Task: estimate the r2SCAN meta-GGA result for CuIn5 in P4/mmm.
Answer: electrons per atom (filled shells, Cu 3d) 9.7, band centre from the Fermi level (filled shells, Cu 3d) -3.31 eV, electrons per atom (filled shells, In 5s) 1.3, band centre from the Fermi level (filled shells, In 5s) -4.76 eV, electrons per atom (filled shells, In 5p) 1.8 and band centre from the Fermi level (filled shells, In 5p) -3.65 eV

Q: What does r2SCAN meta-GGA give for Y5N4 in I4/mmm?
A: The volume is 16.4 Å³ per atom.